DFT results

Compound; Space group; Method; Remark; Result
Bi1 Co1 O5 P1; P21/c, No. 14; r2SCAN+U; -; net magnetic moment 0.00 μB/formula unit
Co3Ge; Pm-3m; GGA-PBEsol; -; total spin moment 2.70 μB/formula unit
Co1 Cu2 Pt6 W3; Cmmm, No. 65; optB88-vdW; another spin order may be lower; total magnetic moment per formula unit 2.34 μB
ThRh3; Pm-3m; BEEF-vdW; -; total spin moment 0.00 μB/formula unit
As4 Ca1 Co4 La1; P4/mmm, No. 123; PBEsol+SOC; -; magnetic moment 2.73 μB per formula unit
L11 PtCo; R-3m; r²SCAN; not the ground state; total spin moment per formula unit 0.00 μB
InAlAs2; Pna21; HSE; -; magnetic moment 0.00 μB/formula unit
Mn2 Zr1; P63/mmc, No. 194; r²SCAN; -; total magnetic moment 0.00 μB per formula unit
O7 P2 Tc1; C2/c, No. 15; r²SCAN; -; magnetic moment per formula unit 0.00 μB
NiSbSe; P213; r2SCAN+rVV10; -; net moment per formula unit 0.00 μB
Ir2HfSi; Cmcm; r²SCAN; -; net moment 0.00 μB/formula unit
cubic Laves phase ZrCr2; -; HSE; in its own antiferromagnetic order; total magnetic moment per formula unit 0.00 μ_B
Li2 S4 Si1 Sr1; I-42m, No. 121; r²SCAN; -; total magnetic moment 0.00 μB per formula unit
Au2 O5 Ru1; P21/c, No. 14; r²SCAN; -; net moment 0.00 μB/formula unit
Cu1 Ge2 La1; Cmcm, No. 63; r2SCAN+rVV10; -; magnetic moment per formula unit 0.00 μB
Co3 Ru1 Sc2; R-3m, No. 166; DFT-LDA; -; total magnetic moment 0.05 μB/formula unit